According to r2SCAN meta-GGA, VMo2Tc (Fm-3m) (remark: the magnetic order is undecided) has a magnetic moment per formula unit of 0.06 μB.
According to optPBE-vdW, Zr4Ir2Co (R-3m) (remark: another spin order may be lower) has a net moment of 1.01 μB/formula unit.
At the DFT (PBE) level, CsCu3TiS4 (Pma2) shows a total magnetic moment per formula unit of 0.00 μB.
At the DFT (PBEsol) level, Rh2Te (Fm-3m) shows a magnetic moment of 0.00 μB per formula unit.
According to DFT (PBEsol), CoPd2PtNi8B4 (Cm) (remark: another spin order may be lower) has a magnetic moment per formula unit of 1.30 μB.
According to vdW-DF-cx, Ba2S3 (I41md) has a magnetic moment per formula unit of 0.00 μB.
At the r2SCAN meta-GGA level, Hf(SO4)2 (hafnium sulfate) (Pnma) shows a net moment m per formula unit of 0.00 μB.
At the r2SCAN meta-GGA level, ScMnCu4Al2 (P4/mmm) shows a magnetic moment of 3.69 μB/formula unit.
At the DFT (PBEsol) level, Fe4CoGe (P4/mmm) shows a net magnetic moment of 0.00 μB per formula unit.
At the r2SCAN meta-GGA level, SrPdIn (Pnma) shows a total magnetic moment per formula unit of 0.00 μB.
According to r2SCAN meta-GGA, FeCoRhPt (I-4m2) has a net moment m per formula unit of 6.58 μB.
According to r2SCAN+rVV10, Ga5As3Te3 (Pmm2) has a total spin moment of 0.00 μB/formula unit.
According to vdW-DF2, Ir3WO8 (Immm) has a total magnetic moment of 0.00 μB per formula unit.
At the r2SCAN+U level, CaScPu2O8 (P2) shows a magnetic moment per formula unit of 5.00 μB.
At the r2SCAN+U level, Sr10Mn7Re8O44 (P-3) (remark: the magnetic order is undecided) shows a total spin moment of 7.00 μB/formula unit.
According to rSCAN, RbCuInF6 (P312) (remark: another spin order may be lower) has a total magnetic moment per formula unit of 1.00 μB.